When 9R-BaMnO3 (R-3m) (at 600 K) is calculated with r2SCAN+U, the frequency below which heat is carried (50%) is 61 cm-1 and the frequency below which heat is carried (90%) is 353 cm-1.
We ran r²SCAN on Sr5(O2)(PO4)3 (P63/m) (at 300 K) and found that its frequency below which heat is carried (50%) is 48 cm-1 and its frequency below which heat is carried (90%) is 201 cm-1.